Simulation summary

Co2Fe2Mn2PdPt (space group R3m); MACE-MPA-0 (machine-learned potential); conventional cell volume (hexagonal axes, Z = 3): 318.3 Å³